Simulation summary

Task: estimate the r²SCAN result for the V-Fe-Pt compound VFe2Pt (space group P4/mmm, tetragonal).
Answer: bare Drude plasma energy 4.39 eV, unscreened plasma energy (minimum over polarisation directions) 4.09 eV, lowest plasmon frequency 11.37 eV, solar absorptance of an opaque sample 39 %, visible light transmittance of a 10 nm film 10 % and width of the hyperbolic region 0.00 eV

Q: What does r2SCAN+U give for Li2CeYF8 (lithium cerium yttrium fluoride) (space group I-4, tetragonal)?
A: The number of 2p electrons per fluorine atom in filled states is 5.6 and the F 2p-band center vs. VBM (occupied states) is -5.64 eV.

Task: estimate the r2SCAN+U result for Rb16Fe15PtF48 (space group Fmmm).
Answer: V/N 14.7 Å³ per atom

Q: What does HSE give for C24H24Cl6Cu2N4O8(001) (space group P-1, triclinic) (outermost layer H (out of CuO2H3), subsurface C, N, H (out of CH), CCl, half a plane of H and N, from the bulk band edges)?
A: The surface ionization potential (IP) is 6.65 eV.

Task: estimate the MS-PBEl result for C20H12N4NiS8 (space group P-1, triclinic).
Answer: total magnetic moment per atom 0.02 μB per atom

Task: estimate the r²SCAN result for tetragonal sodium thioantimonate.
Answer: no 2.073 and index of refraction for c-polarized light 2.057

Q: What does r2SCAN with spin–orbit coupling give for SrAg2HfF8 (strontium silver hafnium fluoride) (space group Pmmm, orthorhombic)?
A: The spin splitting of the valence band is 0.00 meV, the linear spin-splitting coefficient for holes is 0.00 eV Å, the spin splitting ΔCB is 0.00 meV and the spin-splitting strength α in the conduction band is 0.00 eV Å.

Q: What does r2SCAN+rVV10 give for ordered Zr0.5Ti0.5S3 (space group Pm, monoclinic)?
A: The C46 is 0.9 GPa.

Task: estimate the r²SCAN result for VMo2CrO6 (vanadium molybdenum chromium oxide) (space group R3, rhombohedral).
Answer: softest optical mode frequency at q = 0 (negative if unstable) 160.2 cm^-1

Q: What does r2SCAN with spin–orbit coupling give for mobile holes (h⁺) in magnesium selenate (MgSeO4) (space group Cmcm, orthorhombic)?
A: The Seebeck coefficient S at T = 300 K and doping concentration 1e+18 cm⁻³ is 653 uV/K, the Seebeck coefficient S at T = 300 K and doping concentration 1e+19 cm⁻³ is 455 uV/K, the Seebeck coefficient S at T = 300 K and doping concentration 1e+20 cm⁻³ is 265 uV/K and the Seebeck coefficient S at T = 300 K and doping concentration 1e+21 cm⁻³ is 126 uV/K.

Q: What does r²SCAN give for Ba6Mn5O16 (barium manganese oxide) (space group Cmce, orthorhombic)?
A: The MFA critical temperature Tc is 352 K.

Task: estimate the r2SCAN+rVV10 result for Pd3Te8 (palladium telluride) (space group R-3, rhombohedral).
Answer: bare Drude plasma energy 4.73 eV, unscreened plasma energy (minimum over polarisation directions) 4.00 eV, Q_LSP (−ε′/ε″) at 633 nm 0.32, solar absorptance of an opaque sample 33 %, visible light transmittance of a 10 nm film 23 % and average interband dielectric loss factor ε″ over the 800–2500 nm band 45

Q: What does r2SCAN+rVV10 give for AgSnAsSe3 (space group P2_1/m, monoclinic)?
A: The energy per unit area required to peel a layer from the bulk is 33.9 meV Å⁻², the per-atom exfoliation energy is 102 meV atom⁻¹, the interlayer binding energy without relaxation of the isolated layer is 46.3 meV Å⁻², the monolayer WF is 4.99 eV and the single-layer thickness (outermost atoms, center to center) is 6.97 Å.

Task: estimate the r2SCAN+rVV10 result for LaYAsSe (space group R3m, rhombohedral).
Answer: shear modulus G 46.5 GPa, Young modulus 117 GPa, lateral contraction ratio ν 0.25, crystal density 6.01 g/cm³, B 78.3 GPa and Ranganathan–Ostoja-Starzewski anisotropy index 1.3

Q: What does r2SCAN+rVV10 give for Ba8PN3I4 (space group R-3m, rhombohedral)?
A: The E_form is -1.37 eV per atom.

Q: What does PET-MAD-S 1.6 (machine-learned potential) give for CsLiZnF6 (cesium lithium zinc fluoride) (space group P312, trigonal)?
A: The E_form is -2.18 eV per atom.